DFT results

| Crystal | Space group | Functional | Result |
|---|---|---|---|
| PbIBr | P4/nmm | LDA | unit-cell volume 206.1 Å³; number of formula units Z 2; volume per atom 34.35 Å³ |
| Ag4SnSb | No. 99 | PBEsol | unit cell volume 120.0 Å³; number of formula units Z 1 |